Simulation summary

orthorhombic TaPd5 in Cmmm by r2SCAN => reflectance at a wavelength of 450 nm 63 %, reflectance at a wavelength of 550 nm 59 %, reflectance at a wavelength of 633 nm 62 %, reflectance at a wavelength of 650 nm 62 %
tetragonal YTa2Si2 in I4/mmm by r2SCAN => reflectance at a wavelength of 450 nm 50 %, reflectance at a wavelength of 550 nm 51 %, reflectance at a wavelength of 633 nm 54 %, reflectance at a wavelength of 650 nm 54 %
monoclinic La8Au2Zn in C2/m by r2SCAN => reflectance at a wavelength of 450 nm 65 %, reflectance at a wavelength of 550 nm 67 %, reflectance at a wavelength of 633 nm 67 %, reflectance at a wavelength of 650 nm 67 %
hexagonal La3SbN in P6_3/mmc by r2SCAN+rVV10 => reflectance at a wavelength of 450 nm 32 %, reflectance at a wavelength of 550 nm 27 %, reflectance at a wavelength of 633 nm 33 %, reflectance at a wavelength of 650 nm 34 %
tetragonal Cu2PdSiS4 in I-42m by r2SCAN => reflectance at a wavelength of 450 nm 14 %, reflectance at a wavelength of 550 nm 11 %, reflectance at a wavelength of 633 nm 8 %, reflectance at a wavelength of 650 nm 14 %
tetragonal Mo5Pt4 in I4/mmm by r2SCAN => reflectance at a wavelength of 450 nm 63 %, reflectance at a wavelength of 550 nm 63 %, reflectance at a wavelength of 633 nm 65 %, reflectance at a wavelength of 650 nm 65 %
monoclinic In3Bi2 in C2/c by r2SCAN+rVV10 => reflectance at a wavelength of 450 nm 69 %, reflectance at a wavelength of 550 nm 68 %, reflectance at a wavelength of 633 nm 69 %, reflectance at a wavelength of 650 nm 69 %
tetragonal CaScInGa in P4mm by r2SCAN => reflectance at a wavelength of 450 nm 55 %, reflectance at a wavelength of 550 nm 59 %, reflectance at a wavelength of 633 nm 56 %, reflectance at a wavelength of 650 nm 56 %
tetragonal Ta3Ru5B2 in P4/mbm by r2SCAN => reflectance at a wavelength of 450 nm 57 %, reflectance at a wavelength of 550 nm 55 %, reflectance at a wavelength of 633 nm 54 %, reflectance at a wavelength of 650 nm 53 %
orthorhombic ScRh2B3 in Cmcm by r2SCAN => reflectance at a wavelength of 450 nm 45 %, reflectance at a wavelength of 550 nm 49 %, reflectance at a wavelength of 633 nm 52 %, reflectance at a wavelength of 650 nm 52 %
tetragonal SrRhAgAs in P4/nmm by r2SCAN => reflectance at a wavelength of 450 nm 40 %, reflectance at a wavelength of 550 nm 47 %, reflectance at a wavelength of 633 nm 49 %, reflectance at a wavelength of 650 nm 51 %
CaY2ScBi4 in P2/m by r2SCAN+rVV10 => reflectance at a wavelength of 450 nm 40 %, reflectance at a wavelength of 550 nm 35 %, reflectance at a wavelength of 633 nm 38 %, reflectance at a wavelength of 650 nm 38 %